tetragonal intermetallic CaAg3Zn (I4mm) | DFT-r2SCAN | mean atoms-in-molecules (AIM) basin volume for Ca: 15.1 Å3 | mean atoms-in-molecules (AIM) basin volume for Ag: 23.3 Å3 | mean atoms-in-molecules (AIM) basin volume for Zn: 18.9 Å3
Sr2BiNbO6 (P4mm) | DFT-HSE06 | theoretical E_g: 3.12 eV
monoclinic AgSbTeS (C2/m) | DFT-HSE06 | theoretical E_g: 1.25 eV
monoclinic lanthanum yttrium scandium selenide La2YScSe6 (P21/c) | r²SCAN+rVV10 | electron DOS mass m_de: 1.8 m0 | effective density of states for electrons at room temperature: 5.9e+19 cm⁻³ | energy difference between the first and second conduction bands: 0.00 eV | effective mass of a hole (m*_h): 0.50 m0 | valence band DOS mass: 0.62 m0 | valence band effective density of states N_v at room temperature: 1.2e+19 cm⁻³
(NH4)2Cu3(PO3F)4 (P21/c) | r²SCAN+U+rVV10 | Néel transition temperature: 3.9 K | magnetic ordering temperature in the mean-field approximation: 16 K | Curie–Weiss θ: -14 K | magnon bandwidth: 7.7 meV | fastest spin-wave speed: 2.5 km s⁻¹
NaLiCdSiS2Se2 (P1) | DFT-PBEsol | V/N: 23.5 Å³/atom
monoclinic gallium niobium oxide GaNbO4 (P2/c), holes | HSE06 + spin-orbit coupling | Seebeck coefficient S at T = 600 K and doping concentration 1e+18 cm⁻³: 833 μV/K | Seebeck coefficient S at T = 600 K and doping concentration 1e+19 cm⁻³: 635 μV/K | Seebeck coefficient S at T = 600 K and doping concentration 1e+20 cm⁻³: 437 μV/K | Seebeck coefficient S at T = 600 K and doping concentration 1e+21 cm⁻³: 244 μV/K
SrAl3Ge3 (R-3) | DFT-r2SCAN | L*: 66 | a*: -4 | color parameter b*: -7 | C* (CIELAB color): 8
tetragonal intermetallic ScNb2Ru3 (P4/mmm) | DFT-PBEsol (remark: without LO-TO splitting) | highest phonon wavenumber at q = 0 (without LO–TO splitting): 278 cm^-1
monoclinic potassium protactinium vanadium selenide K3PaV2Se6 (C2/m) | r²SCAN+rVV10 shifted to the HSE06 gap | RI (λ = 589 nm, ⊥ ab plane): 2.36 | refractive index along the b axis at 589 nm: 2.83 | a-axis refractive index at 589 nm: 2.88
BiInS3 (Ama2) | r²SCAN and r²SCAN+rVV10 (remark: signs depend on the cell's orientation) | r33^el: 0.88 pm/V | r51^el: 0.06 pm/V | r13^el: 0.06 pm/V | r23^el: 0.46 pm/V | r42^el: 0.35 pm/V
rhombohedral Cu2TeCl6 (R-3) | SevenNet-0+D3(BJ) (machine-learned potential) | K_0: 18 GPa
P-62m Pd2Si(0001)/Pnma Sr2Sn(100) | r²SCAN+rVV10 | minimum atom–atom distance between film and substrate: 2.65 Å | interface dipole barrier: 2.77 eV
monoclinic intermetallic La3Ir4Ga7 (C2/m) | DFT-r2SCAN | theoretical band gap with SOC: 0.00 eV
cubic intermetallic GdNi4Au (F-43m) | DFT-r2SCAN | on-site magnetic moment m_Gd: 7.10 Bohr magnetons | on-site magnetic moment m_Ni: -0.48 Bohr magnetons
monoclinic potassium cerium mercury sulfide K2CeHgS4 (P2/m) | DFT-HSE06 | theoretical min. direct gap: 1.62 eV | theoretical band gap with SOC: 1.24 eV | theoretical spin-orbit-corrected direct band-gap energy: 1.47 eV
trigonal yttrium gallium nitride YGaN2 (P3m1) | PET-OMAD-S (machine-learned potential) | elastic stiffness constant C44: 30.95 GPa | Poisson's ratio ν_H in the Hill approximation: 0.365 | longitudinal sound velocity v_l (polycrystalline): 5.843 km s⁻¹ | shear sound speed (polycrystalline): 2.695 km s⁻¹ | elastic Debye temperature θ_D: 370.1 K
hexagonal yttrium silver gold sulfide Y2AgAuS4 (P-6m2) | r²SCAN and r²SCAN+rVV10 (remark: signs depend on the cell's orientation) | linear electrooptic coefficient r22 (ionic term): 0.06 pm/V
monoclinic SrAg2SiSe2S2 (C2) | DFT-r2SCAN | elastic constant C11: 72.8 GPa | elastic constant C12: 31.2 GPa | elastic constant C13: 38.5 GPa | elastic constant C22: 56.3 GPa | elastic constant C23: 34.6 GPa | elastic constant C33: 79.5 GPa
amorphous zirconium-aluminum-oxygen (18.2 at.% Zr, 18.2 at.% Al and 63.6 at.% O), titanium-for-zirconium substitution | DFT-HSE06 (remark: this method failed its lab check; a learned potential made the glass; the carrier often lies away from the defect) | CTL standard deviation across sites, (+1/0), relative to E_VBM: 0.16 eV | CTL standard deviation across sites, (-1/-2), relative to E_VBM: 0.20 eV
monoclinic thallium copper iodide Tl2Cu2I5 (C2/m) | r²SCAN+rVV10 | V/N: 35.6 Å³/atom
orthorhombic manganese chromium ruthenium oxide MnCr2RuO8 (Cmmm) | r²SCAN+U (remark: metallic, and in good metals electrons carry most of the heat) | B/G: 2.06 | longitudinal speed of sound: 8.31 km s⁻¹ | transverse elastic wave velocity v_t: 4.51 km s⁻¹ | average speed of sound: 5.03 km s⁻¹ | θ_Debye: 700 K | minimum phonon thermal conductivity: 2.1 W/(m K)
Y5GeSe5 (C2/m) | r²SCAN+rVV10 | position of the reflectivity dip: 520 nm | reflectance at the dip: 22 %
trigonal rubidium cerium chromium oxide Rb2CeCrO4 (P-3m1) | r²SCAN+U | saturation magnetisation μ_0M_s: 0.36 T | spin polarization at the Fermi level: 100 %
alpha-W | DFT-r2SCAN | 400–700 nm absorption cross section per volume of a sphere in water in the small-particle limit: 11 μm²/μm³ | 700–1350 nm absorption cross section per volume of a sphere in water in the small-particle limit: 5.6 μm²/μm³
IrAsCl2 (P3m1) | DFT-HSE06 | theoretical min. direct gap: 3.22 eV | theoretical band gap with SOC: 2.73 eV | theoretical spin-orbit-corrected direct band-gap energy: 2.87 eV
MgAl2HfN4 (R-3m) | DFT-HSE06 | theoretical E_g: 2.90 eV
orthorhombic GaAlNAs (P2221), under biaxial strain of +2% in the (010) plane, other dimensions fixed | DFT (LDA) (remark: doubtful: the average over energy may be far from the value at the Fermi level itself, and can even change the other way) | DOS within ~0.2 eV of E_F: 0.173 states/eV per atom
monoclinic gold selenide AuSe (P21/c) | r²SCAN+D4 | E_hull (compound itself excluded from the hull): 26 meV per atom | DOS at the Fermi level: 0.11 per eV per atom
Co3Rh on an amorphous HfO2 substrate | r²SCAN with HSE06 band edges (remark: a learned potential made the glass; doubtful) | p-type Schottky barrier: 3.536 eV
orthorhombic intermetallic TiNiAl2 (Cmcm), lattice fixed to that of ScNiAl2 | DFT-HSE06 | DOS within ~0.2 eV of E_F: 0.445 states/eV per atom
Pm-3m KTaO3(110)/P4mm PbTiO3(100), lattice match 2 | r²SCAN+rVV10 | work of separation per unit area: 1.22 J/m2 | minimum atom–atom distance between film and substrate: 2.02 Å | interface dipole barrier: -1.61 eV